[r2SCAN] LaNiGeSi2 (I4mm): K_0 = 108 GPa
[HSE06] orthorhombic MgGeN2 (Pna2_1), germanium self-interstitial: (2+/0) level relative to the valence band maximum = 2.98 eV, (2+/0) level's depth below the conduction band minimum = 1.16 eV
[r2SCAN+rVV10] FeSb2Se4 (C2/m): calculated band-gap energy = 0.6 eV
[optB88-vdW] 6R-TaSe2, lanthanum on the tantalum site (site 1 of 2), site fraction 1/8 (remark: doubtful: the cells may differ in a second way, such as a distortion that only some of them made, so their differences needn't come from the stated change): electronic density of states near the Fermi level (within about 0.4 eV) = 0.487 states/eV per atom
[r2SCAN] Nd4O4Se3 (Amm2): m*_h,a = 0.41 m_e, effective hole mass parallel to b = 0.55 m_e, c-axis hole effective mass = 3.6 m_e
[MACE-MPA-0 (machine-learned potential)] CuAs2PtO6 (R3): elastic tensor component C44 = 4.61 GPa, Hill-averaged Poisson ratio = 0.369, isotropic aggregate V_P = 2.811 km/s, transverse wave speed c_T in a polycrystalline solid = 1.282 km/s, elastic Debye temperature θ_D = 179.9 K
[r2SCAN+U] MnPrGeO5 (P-1), 300 K: frequency below which phonons contribute 50% of κ_L = 54 cm^-1, frequency below which phonons contribute 90% of κ_L = 197 cm^-1
[r2SCAN+rVV10 shifted to the HSE06 gap] InNa2CsBr6 (R3): refractive index n (λ → ∞) = 1.79, high-frequency dielectric constant = 3.20, refractive index at a wavelength of 589 nm = 1.84, Δn(λ → ∞) = 0.002, birefringence Δn at 589 nm = 0.003, V-number = 23